Calculated properties

Crystal & Space group & Theory & Unit cell volume [Å³] & Number of formula units Z \\
\hline
ZnFeP₂O₇ & P1 & SevenNet-l3i5 (machine-learned potential) & 129.6 & 1 \\